{"compound": "lithium thioantimonate(III)", "space_group": "R3c, #161", "method": "PBE", "magnetic moment [μB per formula unit]": 0.00}
{"compound": "LuMg3", "space_group": "Pm-3m", "method": "r²SCAN", "magnetic moment [μB per formula unit]": 0.00}
{"compound": "BeMnGa4Se8", "space_group": "P-4, #81", "method": "r²SCAN", "magnetic moment [μB per formula unit]": 0.00}
{"compound": "Ba2NiTaO6", "space_group": "R3m, #160", "method": "r²SCAN", "remark": "the magnetic order is undecided", "magnetic moment [μB per formula unit]": 1.0}
{"compound": "NaHgCrF6", "space_group": "P42nm, #102", "method": "PBE+U", "remark": "another spin order may be lower", "magnetic moment [μB per formula unit]": 3.00}
{"compound": "Y3RhSb3", "space_group": "P3m1, #156", "method": "PBEsol", "magnetic moment [μB per formula unit]": 0.00}
{"compound": "ZnMo2O7", "space_group": "P21, #4", "method": "r²SCAN", "magnetic moment [μB per formula unit]": 0.00}
{"compound": "potassium scandium pyrophosphate", "space_group": "R3, #146", "method": "r²SCAN", "magnetic moment [μB per formula unit]": 0.00}
{"compound": "VMoAs4", "space_group": "Cm, #8", "method": "r²SCAN", "magnetic moment [μB per formula unit]": 0.70}
{"compound": "Li7CdMn6S7Br7", "space_group": "P3, #143", "method": "r2SCAN+U+rVV10", "magnetic moment [μB per formula unit]": 0.00}
{"compound": "Ba4AgHgGeSb", "space_group": "R3m, #160", "method": "r²SCAN", "magnetic moment [μB per formula unit]": 0.00}
{"compound": "Mn3OsH", "space_group": "P63/mmc, #194", "method": "r²SCAN", "magnetic moment [μB per formula unit]": 0.00}
{"compound": "Mn3Pd3Pt2Ni2", "space_group": "P4mm, #99", "method": "r²SCAN", "remark": "another spin order may be lower", "magnetic moment [μB per formula unit]": 15.14}
{"compound": "Nb2MnFeSi2", "space_group": "P21/m, #11", "method": "r²SCAN", "magnetic moment [μB per formula unit]": 0.02}
{"compound": "RhSbF8", "space_group": "C2/m, #12", "method": "r2SCAN+rVV10", "magnetic moment [μB per formula unit]": 0.00}
{"compound": "Rb3V5O14", "space_group": "P31m, #157", "method": "r²SCAN", "magnetic moment [μB per formula unit]": 0.00}
{"compound": "boron arsenate", "space_group": "C2221, #20", "method": "r²SCAN", "magnetic moment [μB per formula unit]": 0.00}
{"compound": "Ru2Ir2Co", "space_group": "R3m, #160", "method": "HSE06", "remark": "another spin order may be lower", "magnetic moment [μB per formula unit]": 2.77}
{"compound": "Rb2AgVS4", "space_group": "Fddd, #70", "method": "r2SCAN+rVV10", "magnetic moment [μB per formula unit]": 0.00}
{"compound": "YWC2", "space_group": "Pnma, #62", "method": "r²SCAN", "magnetic moment [μB per formula unit]": 0.00}
{"compound": "PuNiC2", "space_group": "Amm2, #38", "method": "r²SCAN", "remark": "other calculations of this phase find no net moment", "magnetic moment [μB per formula unit]": 5.47}
{"compound": "ThFe8Be4", "space_group": "I4/mmm, #139", "method": "r²SCAN", "magnetic moment [μB per formula unit]": 18.18}
{"compound": "Ba4Sn2TiRuO12", "space_group": "I4/mmm", "method": "PBEsol", "remark": "another spin order may be lower", "magnetic moment [μB per formula unit]": 2.02}
{"compound": "MgV4S8", "space_group": "F-43m", "method": "r²SCAN", "magnetic moment [μB per formula unit]": 6.00}
{"compound": "TlLaO3", "space_group": "Pnma", "method": "r²SCAN", "magnetic moment [μB per formula unit]": 0.00}
{"compound": "Ag24FeP7Te32", "space_group": "P1", "method": "r2SCAN+rVV10", "remark": "the magnetic order is undecided", "magnetic moment [μB per formula unit]": 3.03}
{"compound": "Ba2SrTeO6", "space_group": "R-3, #148", "method": "r²SCAN", "magnetic moment [μB per formula unit]": 0.00}
{"compound": "Fe2Pd", "space_group": "I4/mmm, #139", "method": "r²SCAN", "magnetic moment [μB per formula unit]": 6.38}
{"compound": "HfNb3In10", "space_group": "Amm2, #38", "method": "r²SCAN", "magnetic moment [μB per formula unit]": 0.00}
{"compound": "AuNO3", "space_group": "I-42m, #121", "method": "r2SCAN+rVV10", "magnetic moment [μB per formula unit]": 0.00}
{"compound": "Ca3Os2MnO9", "space_group": "Cmcm, #63", "method": "PBE+U", "magnetic moment [μB per formula unit]": 0.00}
{"compound": "Zr2PbC", "space_group": "P63/mmc", "method": "r2SCAN+rVV10", "magnetic moment [μB per formula unit]": 0.00}